Calculated properties

r2SCAN gives Zr2Cu2As3 (P63/mmc, #194) a unit-cell volume (14 atoms) of 255.2 Å³.
r²SCAN+rVV10 predicts that AcF3 (P63/m) has a unit cell volume of 145.4 Å³, a number of atoms in the cell of 8 and a volume per atom of 18.17 Å³.
SevenNet-l3i5 (machine-learned potential) predicts that ScRhNiIn (Imm2) (remark: doubtful) has a conventional cell volume of 130.1 Å³ and a number of atoms in the cell of 8.
HSE06+D3 gives OsO4 (I-42m, #121) a unit-cell volume (Z = 2) of 177.3 Å³.
r2SCAN predicts that Sr3Ge2Si2 (Immm, #71) has a conventional cell volume of 366.5 Å³, a number of atoms in the cell of 14 and a volume per atom of 26.18 Å³.
SevenNet-0 (machine-learned potential) predicts that YLuSi2O7 (C2, #5) has a cell volume of 287.1 Å³ and a number of formula units Z of 2.
r2SCAN gives PtTiO4 (Cmmm, #65) a unit-cell volume of 128.0 Å³ and a number of formula units Z of 2.
r2SCAN gives Ni6CdZnB4 (P6422) a volume of the conventional unit cell of 354.6 Å³ and a number of formula units Z of 3.
r2SCAN gives RbKHgTe (F-43m, #216) a volume of the unit cell of 607.5 Å³ and a number of formula units Z of 4.
PBEsol gives CrZnSn2O6 (R3) a conventional cell volume (hexagonal axes) of 343.9 Å³ and a number of atoms in the cell of 30.
r²SCAN+U predicts that LiMn2Cl6 (Fdd2, #43) has a volume of the conventional unit cell of 1670 Å³ and a number of atoms in the cell of 72.
r2SCAN predicts that LaI3 (Cmcm, #63) has a cell volume V (Z = 4) of 663.5 Å³.
PET-OMAD-S+D3(BJ) (machine-learned potential) predicts that Ag2CdGeTe4 (I-42m) has a unit cell volume (Z = 2) of 483.2 Å³.
HSE06+D3(BJ) gives LiO2Br (Cmcm, #63) a conventional cell volume (16 atoms) of 228.1 Å³.
optB88-vdW predicts that Ga2TeS (P4/mmm) has a volume of the unit cell of 90.47 Å³ and a number of formula units Z of 1.
HSE06 predicts that ZrTiSi (Fmmm, #69) has a cell volume V (Z = 8) of 413.1 Å³.